DFT results

Crystal  Symmetry  Case  Method  Remark  Result
C23H13Cl2NO  P-1, #2  -  DFT-HSE06  -  calculated min. direct gap 2.25 eV; calculated band-gap energy (incl. SOC) 2.25 eV
Bi2Cu2ZrO4Se2  I4/mmm, #139  -  r2SCAN with spin–orbit coupling  -  spin-orbit-induced spin splitting in the valence band 0.00 meV; α (VB spin splitting) 0.00 eV Å; spin splitting of the conduction band 0.00 meV; SOC-induced spin-splitting parameter α (conduction band) 0.00 eV Å
K2Pd(SO4)2  P-1  -  DFT-r2SCAN  -  energy above the convex hull 0.0 meV per atom; atomisation energy per atom 4.28 eV atom⁻¹; mass per unit volume 2.89 g/cm³
La3Ti2TaO11  Pmc21, #26  -  r2SCAN shifted to the HSE06 gap  -  refractive index at 589 nm for light polarized along a 2.21; refractive index at 589 nm for light polarized along b 2.18; refractive index along the c axis at 589 nm 2.20
BeCd3S2Se2  R3m, #160  -  DFT-PBEsol  without LO-TO splitting  highest-frequency Γ mode without LO–TO splitting 587 cm^-1
Lu2ZrO5  Cmcm  at 600 K  DFT-r2SCAN  -  median mean free path of heat-carrying phonons 36 nm; median heat-carrier speed 2.8 km/s; median τ of heat-carrying phonons 11 ps
BaZn2InSn  I-4m2  -  DFT-PBEsol  -  formation energy -0.4 eV atom⁻¹
Ba2SrLa2Al2O9  I4/mmm, #139  (0 0 1) slab  DFT-r2SCAN  -  surface energy 0.2 J m⁻²